Calculated properties

We ran r2SCAN-L on tetragonal TiNb5W2Al4 (I4mm) and found that its volume is 16.6 Å³ per atom. When the O self-interstitial (O_i) in a-O63.64La18.18Hf18.18 (site-averaged) is calculated with HSE (remark: this method failed its lab check; a learned potential made the glass), the transition level above valence band (+1/0) is 0.74 eV, the transition level below conduction band (+1/0) is 4.59 eV, the transition level above valence band (0/-1) is 2.22 eV, the transition level below conduction band (0/-1) is 3.11 eV, the transition level above valence band (-1/-2) is 1.28 eV and the transition level below conduction band (-1/-2) is 4.05 eV.